Computed values

orthorhombic HgAgSI [P2_12_12_1] was studied in HSE06 hybrid DFT, where its DIBL (n-type device) equals 69 mV/V, its channel electron mobility in the transport direction equals 53.7 cm2/V·s, its Fröhlich scattering rate of electrons in the channel equals 144.2 per ps and its NMOS subthreshold slope equals 72 mV per decade.